Computed values

We ran r2SCAN and HSE06 on Gd4B4O11F2 (space group C2/c) and found that its centre of the most intense infrared absorption band is 1272 cm⁻¹, its infrared intensity I_IR of the strongest IR-active phonon is 2902 km/mol, its summed IR intensity ΣI_IR is 17793 km/mol and its largest ω_LO among the polar modes is 1402 cm⁻¹.